## Ag3CuS2 in I41/a
r2SCAN shifted to the HSE06 gap results
refractive index extrapolated to infinite wavelength: 2.84
high-frequency dielectric constant: 8.06
refractive index at a wavelength of 589 nm: 3.32
birefringence in the long-wavelength limit: 0.057
double refraction for 589 nm light: 0.214
E<sub>onset</sub> (direct absorption, α = 1/μm): 2.13 eV

## C<sub>16</sub>H<sub>16</sub>N<sub>2</sub>O<sub>4</sub>S in P2<sub>1</sub>, No. 4
r2SCAN+rVV10 shifted to the HSE06 gap results
refractive index extrapolated to infinite wavelength: 1.81
high-frequency dielectric constant: 3.29
refractive index at a wavelength of 589 nm: 1.89
birefringence in the long-wavelength limit: 0.204
double refraction for 589 nm light: 0.251
V<sub>d</sub>: 9.9

## TmSc<sub>2</sub>In<sub>3</sub>Se<sub>6</sub> in C2/m, No. 12
r2SCAN+rVV10 shifted to the HSE06 gap results
refractive index extrapolated to infinite wavelength: 3.12
high-frequency dielectric constant: 9.70
refractive index at a wavelength of 589 nm: 3.80
birefringence in the long-wavelength limit: 0.262
double refraction for 589 nm light: 0.570
E<sub>onset</sub> (direct absorption, α = 1/μm): 1.77 eV

## La<sub>4</sub>PN<sub>2</sub>Te<sub>2</sub> in C2/m, No. 12
r2SCAN+rVV10 shifted to the HSE06 gap results
refractive index extrapolated to infinite wavelength: 3.32
high-frequency dielectric constant: 11.0
refractive index at a wavelength of 589 nm: 2.71
birefringence in the long-wavelength limit: 0.760
double refraction for 589 nm light: 0.620
E<sub>onset</sub> (direct absorption, α = 1/μm): 0.85 eV

## Na<sub>2</sub>Y<sub>2</sub>HfS<sub>6</sub> in C2/m, No. 12
r2SCAN shifted to the HSE06 gap results
refractive index extrapolated to infinite wavelength: 2.28
high-frequency dielectric constant: 5.20
refractive index at a wavelength of 589 nm: 2.41
birefringence in the long-wavelength limit: 0.173
double refraction for 589 nm light: 0.221
V<sub>d</sub>: 12

## indium(III) sulfide in P6<sub>1</sub>, No. 169
r2SCAN+rVV10 shifted to the HSE06 gap results
refractive index extrapolated to infinite wavelength: 2.36
high-frequency dielectric constant: 5.58
refractive index at a wavelength of 589 nm: 2.50
birefringence in the long-wavelength limit: 0.038
double refraction for 589 nm light: 0.052
E<sub>onset</sub> (direct absorption, α = 1/μm): 2.85 eV
measured: In2S3 (I41/amd): electronic permittivity = 6.5; In2S3 (γ, P-3m1): refractive index = 3.06 (300 K, As-doped)

## VB<sub>2</sub>O<sub>4</sub> in C2/c, No. 15
r2SCAN+U shifted to the HSE06 gap results
refractive index extrapolated to infinite wavelength: 1.84
high-frequency dielectric constant: 3.38
refractive index at a wavelength of 589 nm: 1.86
birefringence in the long-wavelength limit: 0.081
double refraction for 589 nm light: 0.093
V<sub>d</sub>: 52

## Y<sub>2</sub>OBr<sub>3</sub> in C2/m, No. 12
r2SCAN+rVV10 shifted to the HSE06 gap results
refractive index extrapolated to infinite wavelength: 2.32
high-frequency dielectric constant: 5.38
refractive index at a wavelength of 589 nm: 2.17
birefringence in the long-wavelength limit: 0.173
double refraction for 589 nm light: 1.383
E<sub>onset</sub> (direct absorption, α = 1/μm): 1.55 eV

## Rb<sub>2</sub>NaTlBr<sub>4</sub> in P2/m, No. 10
r2SCAN+rVV10 shifted to the HSE06 gap results
refractive index extrapolated to infinite wavelength: 1.77
high-frequency dielectric constant: 3.14
refractive index at a wavelength of 589 nm: 1.81
birefringence in the long-wavelength limit: 0.024
double refraction for 589 nm light: 0.027
V<sub>d</sub>: 25

## CaPbMgCl6 in P-31c
r2SCAN shifted to the HSE06 gap+SOC results
refractive index extrapolated to infinite wavelength: 1.85
high-frequency dielectric constant: 3.41
refractive index at a wavelength of 589 nm: 1.89
birefringence in the long-wavelength limit: 0.019
double refraction for 589 nm light: 0.020
V<sub>d</sub>: 24

## tantala in C2/m, No. 12
r2SCAN shifted to the HSE06 gap results
refractive index extrapolated to infinite wavelength: 1.86
high-frequency dielectric constant: 3.45
refractive index at a wavelength of 589 nm: 1.90
birefringence in the long-wavelength limit: 0.141
double refraction for 589 nm light: 0.150
V<sub>d</sub>: 30
measured: Ta2O5 (phase not stated): refractive index = 2.28 (at 400 nm), electronic permittivity = 4.84 (refractive index squared)

## HgLiO4P in I-4
r2SCAN shifted to the HSE06 gap results
refractive index extrapolated to infinite wavelength: 1.73
high-frequency dielectric constant: 2.98
refractive index at a wavelength of 589 nm: 1.76
birefringence in the long-wavelength limit: 0.027
double refraction for 589 nm light: 0.028
V<sub>d</sub>: 33

## Li4VN3 in Ibca
r2SCAN shifted to the HSE06 gap results
refractive index extrapolated to infinite wavelength: 2.38
high-frequency dielectric constant: 5.66
refractive index at a wavelength of 589 nm: 2.53
birefringence in the long-wavelength limit: 0.137
double refraction for 589 nm light: 0.139
V<sub>d</sub>: 12

## Bi3Na3S8U in R-3m
r2SCAN+rVV10 shifted to the HSE06 gap results
refractive index extrapolated to infinite wavelength: 2.54
high-frequency dielectric constant: 6.45
refractive index at a wavelength of 589 nm: 2.69
birefringence in the long-wavelength limit: 0.244
double refraction for 589 nm light: 0.301
E<sub>onset</sub> (direct absorption, α = 1/μm): 2.84 eV

## Cs2NaPmCl6 in Fm-3m
r2SCAN+rVV10 shifted to the HSE06 gap results
remark: 4f levels left out
refractive index extrapolated to infinite wavelength: 1.67
high-frequency dielectric constant: 2.80
refractive index at a wavelength of 589 nm: 1.70
V<sub>d</sub>: 43
E<sub>onset</sub> (direct absorption, α = 1/μm): 6.49 eV
calculated absorption threshold measured from the band-gap energy: 0.14 eV

## C<sub>18</sub>H<sub>16</sub>S<sub>2</sub> in P-1, No. 2
r2SCAN+rVV10 shifted to the HSE06 gap results
refractive index extrapolated to infinite wavelength: 2.07
high-frequency dielectric constant: 4.29
refractive index at a wavelength of 589 nm: 2.35
birefringence in the long-wavelength limit: 0.758
double refraction for 589 nm light: 1.256
E<sub>onset</sub> (direct absorption, α = 1/μm): 2.43 eV